Formula & Symmetry & Method & Mean Bader charge (Mg) [e] & Mean Bader charge (Al) [e] & Mean Bader charge (H) [e] & Mean Bader charge (P) [e] & Mean Bader charge (O) [e] \\
\hline
MgAl2(PO4)2(OH)2·8H2O & P-1 & r2SCAN & 1.78 & 2.61 & 0.63 & 3.89 & -1.45 \\